{"formula": "rhombohedral Zn2FeSbO6", "sg": "R3, #146", "case": "temperature: 600 K", "xc": "r²SCAN+U", "lattice contribution to the thermal conductivity parallel to a [W/mK]": 3.0, "phonon thermal conductivity along b [W/mK]": 3.0, "lattice thermal conductivity along the c axis [W/mK]": 3.1}
{"formula": "rhombohedral SrNiF6", "sg": "R-3m, #166", "case": "F vacancy defect (Vac_F)", "xc": "r²SCAN with HSE06 band edges", "unpaired electron number in the q = +1 state": 0.00, "unpaired electron number in the q = 0 state": 1}
{"formula": "LuAgS2", "sg": "I41md", "xc": "WC", "computed minimum direct band gap [eV]": 1.834}
{"formula": "orthorhombic CoHPO3·H2O", "sg": "Pca21, #29", "xc": "r²SCAN+rVV10", "highest magnetic moment on any atom [Bohr magnetons]": 2.59, "μ_0M_s [T]": 0.00, "energy change from FM to the most stable non-FM ordering [meV per magnetic atom]": -2}
{"formula": "orthorhombic Hf4Zr3In", "sg": "Immm, #71", "xc": "r²SCAN", "real part of the relative permittivity at 633 nm": -3.4, "imaginary part of the dielectric function at 633 nm": 24}
{"formula": "Cu2GeTe2S", "sg": "Imm2", "xc": "r²SCAN+rVV10", "shear modulus G [GPa]": 26, "modulus of elasticity [GPa]": 69}
{"formula": "orthorhombic silver copper sulfide", "sg": "Cmcm, #63", "xc": "r²SCAN", "single-axis rms displacement u_rms (Ag, 0 K) [Å]": 0.058, "single-axis rms displacement u_rms (Cu, 0 K) [Å]": 0.054, "single-axis rms displacement u_rms (S, 0 K) [Å]": 0.054}
{"formula": "CoCr2GeO6", "sg": "R3", "xc": "r²SCAN+U", "hole effective mass mh* in the (001) plane [m_e]": 11, "c-axis hole mass mh,c [m_e]": 10}
{"formula": "KHg6", "sg": "Pnma", "xc": "r²SCAN", "N(EF) including spin-orbit coupling [per eV per atom]": 0.31}
{"formula": "hexagonal SrNi2Ga3", "sg": "P6/mmm, #191", "xc": "GGA-PBEsol", "density of states N(E) averaged over approximately EF ± 0.2 eV [states/eV per atom]": 0.702, "Hill-averaged shear modulus GH [GPa]": 45.88, "Hill-averaged Young's modulus [GPa]": 118.7, "C11 [GPa]": 140.7, "C12 [GPa]": 45.47, "C13 [GPa]": 87.93}
{"formula": "V2Cr3Si3", "sg": "Ibam", "xc": "r²SCAN", "elastic modulus c11 [GPa]": 281, "elastic modulus c12 [GPa]": 36.2, "elastic modulus c13 [GPa]": 29.3, "elastic modulus c22 [GPa]": 295, "elastic modulus c23 [GPa]": 45.1, "elastic modulus c33 [GPa]": 291}
{"formula": "cubic Sc4Ru7Ge6", "sg": "Im-3m, #229", "xc": "r²SCAN", "CIELAB lightness L*": 77, "CIE 1976 a* coordinate": 0.00, "CIE 1976 b* coordinate": 1, "chroma (C*ab)": 1}
{"formula": "Pd7RhSe4S4", "sg": "P-4", "case": "double counting: fixed, bands: pbesol, kelvin: 600", "xc": "PBEsol+DMFT at 600 K with a fixed double counting", "minimum of the magnetic-ion character at the VBM and at the CBM (DMFT, 0 if gapless or if the gap is set by a wide band) [%]": 0.00}
{"formula": "Pnma titanium monoboride (001) on Fm-3m copper(110), lattice match 3", "xc": "r²SCAN+rVV10", "W_sep [J m-2]": 3.62, "shortest distance across the interface [Å]": 2.01, "contact potential difference [eV]": -0.880}
{"formula": "Fm-3m lead selenide (111) on P63mc zinc sulfide (10-10) [4H polytype]", "xc": "r²SCAN+rVV10", "W_sep [J m-2]": 0.35, "shortest distance across the interface [Å]": 2.40, "dipole-induced potential shift at the interface [eV]": -1.01}
{"formula": "rhombohedral Y3Fe6CoNi2", "sg": "R-3m, #166", "xc": "r²SCAN", "mean Bader charge on yttrium atoms [e]": 1.51, "mean Bader charge on iron atoms [e]": -0.37, "mean Bader charge on cobalt atoms [e]": -0.93, "mean Bader charge on nickel atoms [e]": -0.70}
{"formula": "KAg2NpBr8", "sg": "P-1", "xc": "r²SCAN+rVV10", "minimum silver–bromine bond distance d_min [Å]": 2.59, "minimum neptunium–bromine bond distance d_min [Å]": 2.76, "minimum potassium–bromine bond distance d_min [Å]": 3.29}
{"formula": "CsBaAcBr6", "sg": "P-31c", "xc": "r²SCAN+rVV10", "average QTAIM atomic volume of Cs [Å3]": 40.3, "average QTAIM atomic volume of Ba [Å3]": 28.9, "average QTAIM atomic volume of Ac [Å3]": 25.7, "average QTAIM atomic volume of Br [Å3]": 47.1}
{"formula": "monoclinic Eu2Zn2P3", "sg": "C2/m, #12", "xc": "r²SCAN", "elastic modulus c11 [GPa]": 129, "elastic modulus c12 [GPa]": 29.3, "elastic modulus c13 [GPa]": 34.7, "elastic modulus c22 [GPa]": 134, "elastic modulus c23 [GPa]": 48.8, "elastic modulus c33 [GPa]": 112}
{"formula": "NZP-type calcium zirconium phosphate", "xc": "r²SCAN", "specific heat at constant volume at 298 K [J/g·K]": 0.587}
{"formula": "orthorhombic TbPdAl", "sg": "Pnma, #62", "xc": "r²SCAN", "magnitude of e²qQ/h at the Al site [MHz]": 4.19, "highest zero-field quadrupole resonance frequency of the Al nuclei [MHz]": 1.20}
{"formula": "tetragonal Ba2Au3InSn4", "sg": "P-4m2, #115", "xc": "r²SCAN", "number of electrons in occupied 5p states per Ba atom": 6.0, "centre of gravity of the occupied Ba 5p states with respect to the Fermi energy [eV]": -13.87, "number of electrons in occupied 5d states per Au atom": 9.7, "centre of gravity of the occupied Au 5d states with respect to the Fermi energy [eV]": -4.81, "number of electrons in occupied 5s states per In atom": 1.2, "centre of gravity of the occupied In 5s states with respect to the Fermi energy [eV]": -5.93}
{"formula": "orthorhombic ZrTi2Cu", "sg": "Immm, #71", "xc": "r²SCAN", "energy above the convex hull [meV per atom]": 101, "cohesive energy Ec [eV/atom]": 4.73, "ρ_calc [g/cm3]": 5.98}
{"formula": "Sr2Ir3CuSb4", "sg": "P-4m2", "xc": "r²SCAN", "plasma energy ħω_p [eV]": 4.11, "square root of the mean-square Fermi velocity [×10⁵ m/s]": 5.62, "bulk resistivity × electron mean free path [×10⁻¹⁶ Ω m²]": 16.9, "minimum unscreened plasma frequency [eV]": 2.61, "ħω_p (max) [eV]": 4.68, "resistivity–mean free path product along the best axis [×10⁻¹⁶ Ω m²]": 13.1}